PET-OMAD-S+D3(BJ) (machine-learned potential) run on BiSbTe3 in Cm, #8 finished: unit-cell volume = 621.2 Å³, number of atoms in the cell = 20
PBE run on Tm12La3Co2Cu in P-62m, #189 finished: cell volume V (18 atoms) = 506.2 Å³
PET-OMAD-S (machine-learned potential) run on Hg4SeS3 in P-43m finished: volume of the unit cell (8 atoms) = 209.4 Å³
r²SCAN+U+rVV10 run on CrTi2O5 in P-1, #2 finished: cell volume (Z = 2) = 167.5 Å³, volume per atom = 10.47 Å³
r2SCAN run on Na2LiAuTe2 in Ibam, #72 finished: unit cell volume = 694.6 Å³, number of formula units Z = 4
r2SCAN run on Pd2Fe3Co2 in Imm2 (remark: doubtful: it relaxed to a cell whose proportions differ from the given one's by over 8%) finished: volume of the unit cell (Z = 2) = 178.6 Å³, volume per atom = 12.76 Å³
PET-MAD-S 1.6 (machine-learned potential) run on Pb4CdS2Se3 in R3m, #160 finished: unit cell volume (hexagonal axes, 30 atoms) = 808.8 Å³
MEAM (force field) run on B2 cobalt aluminide finished: cell volume V = 23.37 Å³, number of atoms in the cell = 2
r²SCAN+rVV10 run on Nb2PtS6 in C2/m, #12 finished: cell volume V = 349.9 Å³, number of formula units Z = 2
PBEsol run on MoTi3C4 in I4/mmm, #139 finished: unit cell volume (Z = 2) = 158.2 Å³
PET-MAD-S 1.6 (machine-learned potential) run on Ba3Mg3CdAu4 in Cm finished: cell volume (Z = 2) = 592.1 Å³, volume per atom = 26.91 Å³
r2SCAN run on LiAg3 in I4/mmm finished: conventional cell volume (Z = 2) = 132.6 Å³
r2SCAN run on Ba2ZnH6 in P-3m1, #164 finished: unit cell volume (Z = 1) = 120.5 Å³
CHGNet 0.3.0 (machine-learned potential) run on BAlSb2 in R3m, #160 (remark: doubtful: it relaxed to a cell whose proportions differ from the given one's by over 8%) finished: conventional cell volume (hexagonal axes) = 273.7 Å³, number of atoms in the cell = 12
PET-OMAD-S (machine-learned potential) run on Y2WMoGe2C in Cm finished: cell volume = 247.1 Å³, number of atoms in the cell = 14
r²SCAN+rVV10 run on Cu5SbCl12 in C2/m, #12 finished: cell volume (36 atoms) = 792.4 Å³, volume per atom = 22.01 Å³